{"compound": "Sc3Fe7B2", "space_group": "#166", "method": "DFT-r2SCAN", "net moment m per formula unit [μB]": 12.63}
{"compound": "PtZr2N2", "space_group": "#139", "method": "DFT-r2SCAN", "net moment m per formula unit [μB]": 0.00}
{"compound": "V2Co3Zn2", "space_group": "#166", "method": "DFT-r2SCAN", "net moment m per formula unit [μB]": 0.00}
{"compound": "Tl3ZnBr5", "space_group": "#140", "method": "r2SCAN+rVV10", "net moment m per formula unit [μB]": 0.00}
{"compound": "Ca2Cu2Te3", "space_group": "#166", "method": "DFT-HSE06", "net moment m per formula unit [μB]": 0.00}
{"compound": "Cr3Ga", "space_group": "#225", "method": "AM05+SOC", "net moment m per formula unit [μB]": 2.75}
{"compound": "LuCo5P3", "space_group": "#62", "method": "DFT-r2SCAN", "net moment m per formula unit [μB]": 1.0}
{"compound": "Fe5Pt2", "space_group": "#166", "method": "DFT-r2SCAN", "net moment m per formula unit [μB]": 15.97}